Simulation summary

Q: What does r²SCAN give for Sc2Au17 [R-3m, rhombohedral]?
A: The E_form is -0.11 eV per atom.

Task: estimate the r²SCAN result for Rb2CaSnO4 [I-4, tetragonal].
Answer: E_form -2.06 eV per atom

Task: estimate the r²SCAN result for Ag3Sn6As [P4/nmm, tetragonal] (spin-restricted).
Answer: E_form 0.09 eV per atom

Task: estimate the r²SCAN+U result for Rb2PuF6 [P-3m1, trigonal].
Answer: E_form -3.52 eV per atom

Task: estimate the r²SCAN+D3(BJ) result for LuOI [P4/nmm, tetragonal].
Answer: E_form -3.08 eV per atom

Q: What does r²SCAN give for Fe6Co6Si5Te3 [P-6, hexagonal]?
A: The E_form is -0.04 eV per atom.

Task: estimate the PET-MAD-S 1.6+D3(BJ) (machine-learned potential) result for Ag2CdZrS4 [I-42m, tetragonal].
Answer: E_form -0.88 eV per atom

In experiments on WSe2 (P63/mmc), the formation enthalpy is -190.2 kJ/mol (298.15 K, third-law evaluation of vapour pressures at 1173-1423 K, uncertainty 10 kJ/mol, Knudsen effusion).
Q: What does r²SCAN+rVV10 give for 3R-WSe2?
A: The E_form is -0.61 eV per atom.

Experimentally, WS2 (P63/mmc) has a formation enthalpy of -259.4 kJ/mol (hexagonal, 298 K).
Q: What does rev-vdW-DF2 give for tungstenite (WS2) [P63/mmc, hexagonal]?
A: The E_form is -0.89 eV per atom.

Task: estimate the HSE06+D3(BJ) result for Hf2ZrSn2Se10 [P-3m1, trigonal] (remark: doubtful: it includes the strain energy of another functional's geometry).
Answer: E_form -1.09 eV per atom

Task: estimate the r²SCAN result for SrPd5Ge3 [Cmcm].
Answer: E_form -0.63 eV per atom

Task: estimate the GGA-PBEsol result for ordered GaP0.75As0.25 [Pmm2, orthorhombic].
Answer: E_form -0.38 eV per atom

Task: estimate the r²SCAN result for Sr2YAlO5 [Imma, orthorhombic].
Answer: E_form -3.31 eV per atom

Q: What does AM05 give for CsBe4As3 [P4/mmm, tetragonal]?
A: The E_form is -0.21 eV per atom.

Task: estimate the vdW-DF2 result for CaMn2O4 [Pbcm].
Answer: E_form -2.47 eV per atom

In the lab, PbTiO3 (distorted CaTiO3 type, P4mm) shows a formation enthalpy of -286.5 kcal/mol, or -2.485 eV/atom (298 K).
Q: What does r²SCAN+rVV10 give for cubic PbTiO3 [Pm-3m]?
A: The E_form is -2.58 eV per atom.

In experiments on FeAs2 (Pnnm), the formation enthalpy is -44 kJ/mol, or -0.152 eV/atom (orthorhombic).
Task: estimate the r²SCAN+rVV10 result for FeAs2 [Pnnm, orthorhombic].
Answer: E_form -0.18 eV per atom

Task: estimate the RPA result for Ru2TiGe [Fm-3m, cubic] (r²SCAN-relaxed geometry) (remark: from hcp Ti).
Answer: E_form -0.74 eV per atom

Q: What does r²SCAN give for Nb4C2SbS [P-6m2]?
A: The E_form is -0.71 eV per atom.

Task: estimate the r²SCAN+rVV10 result for ThTe2 [P-3m1, trigonal].
Answer: E_form -1.35 eV per atom

In experiments on Mg2CoH5 (P4/nmm), the formation enthalpy is -215 kJ/mol, or -0.279 eV/atom.
Task: estimate the r²SCAN result for tetragonal Mg2CoH5.
Answer: E_form -0.30 eV per atom

Q: What does r²SCANh give for KPb2Cl5 [P21/c, monoclinic] (remark: it relaxed far from the starting structure)?
A: The E_form is -1.63 eV per atom.

Task: estimate the r²SCAN+rVV10 result for Tl2(OH)Br [P21/m, monoclinic].
Answer: E_form -0.90 eV per atom

Task: estimate the r²SCAN result for BiInGa2S6 [C2/c, monoclinic].
Answer: E_form -0.66 eV per atom

Task: estimate the r²SCAN result for GdHg5 [Cmmm, orthorhombic].
Answer: E_form -0.27 eV per atom

Task: estimate the PET-OMat-S (machine-learned potential) result for MgMnNi4Au2N2 [I4/mmm, tetragonal] (remark: not the ground state).
Answer: E_form -0.24 eV per atom

Task: estimate the r²SCAN result for Ta2Mo2C3 [R3m, rhombohedral].
Answer: E_form -0.36 eV per atom

Task: estimate the r²SCAN result for AlBr2I [C2/m, monoclinic] (remark: doubtful: it includes the strain energy of another functional's geometry).
Answer: E_form -1.22 eV per atom

Q: What does LDA give for Hf4N [Pm-3m]?
A: The E_form is -0.90 eV per atom.

Task: estimate the r²SCAN result for Ca4Al5Si6 [Cmc21, orthorhombic].
Answer: E_form -0.35 eV per atom

Task: estimate the BEEF-vdW result for ordered PbSe1.5S0.5 [Fmm2, orthorhombic].
Answer: E_form -0.36 eV per atom

Q: What does r²SCAN+rVV10 give for YAlS3 [Ama2, orthorhombic]?
A: The E_form is -1.79 eV per atom.